* TaV2W3 (space group Cmmm): PET-OMat-S (machine-learned potential) volume of the unit cell (Z = 2) 187.1 Å³
* InGa2AlP4 (space group Cm): PBEsol volume of the unit cell 343.0 Å³, number of formula units Z 2, volume per atom 21.44 Å³
* hafnium tantalum iron carbide (Hf2Ta2Fe2C) (space group I-4m2): PBE volume of the unit cell (56 atoms) 833.8 Å³
* Mg-La compound Mg2La (space group Cmcm): PBE volume of the unit cell 341.2 Å³, number of formula units Z 4
* Sn4(PO4)3 (space group R3c): r2SCAN volume of the unit cell (hexagonal axes) 1956 Å³, number of atoms in the cell 114
* Pd-Ag-Cu-In compound Pd2AgCu2In (space group P-6m2): PBEsol volume of the unit cell 89.10 Å³, number of atoms in the cell 6
* Y-Cu-Pt compound Y2CuPt (space group Fm-3m): PET-OMAD-S (machine-learned potential) volume of the unit cell (Z = 4) 322.9 Å³
* Ba4AuPTeS (space group Pm): PBEsol volume of the unit cell (16 atoms) 576.9 Å³
* Mg-Co-In compound MgCo2In (space group Fm-3m): PBEsol volume of the unit cell (16 atoms) 220.4 Å³, volume per atom 13.77 Å³
* Ti-W-Co-Al compound TiWCoAl6 (space group P2): PBEsol volume of the unit cell 132.4 Å³, number of atoms in the cell 9
* Fe6Co2PdPtNi6 (space group Fmm2): r2SCAN volume of the unit cell 751.8 Å³, number of atoms in the cell 64, volume per atom 11.75 Å³
* HfZr2Se3Te3 (space group P3m1): HSE06+D3(BJ) volume of the unit cell 231.7 Å³, number of formula units Z 1
* Nb (space group Im-3m): LAK volume of the unit cell (2 atoms) 37.98 Å³
* Mg3BN3 (space group P4/mmm): LDA volume of the unit cell (Z = 1) 72.04 Å³
* zirconium manganese arsenide (ZrMnAs) (space group P-62m): r2SCAN volume of the unit cell (9 atoms) 150.5 Å³, volume per atom 16.72 Å³
* barium platinum oxide (BaPtO3) (space group P6_3cm): r2SCAN volume of the unit cell (30 atoms) 464.7 Å³, volume per atom 15.49 Å³
* ZnCoW2O8 (space group P2): r2SCAN+U volume of the unit cell 133.0 Å³, number of atoms in the cell 12
* Cs3LaTe2O9 (space group P63/mmc): r2SCAN volume of the unit cell 520.2 Å³, number of formula units Z 2
* strontium ruthenium cobalt arsenide (SrRuCoAs2) (space group I-4m2): r2SCAN volume of the unit cell (10 atoms) 190.8 Å³
* EuClBr (space group Pnma): PBE+U volume of the unit cell 335.0 Å³, number of formula units Z 4
* Pb3MgSeTe3 (space group Amm2): r2SCAN+SOC volume of the unit cell 517.1 Å³, number of formula units Z 2, volume per atom 32.32 Å³
* ruthenium germanide (RuGe2) (space group I4/mcm): LDA volume of the unit cell (Z = 4) 182.5 Å³, volume per atom 15.21 Å³
* alpha-NbO2 (space group I4_1/a): PBEsol volume of the unit cell (Z = 32) 1114 Å³
* B2 CaCd (space group Pm-3m): PET-MAD-S 1.6 (machine-learned potential) volume of the unit cell (2 atoms) 55.36 Å³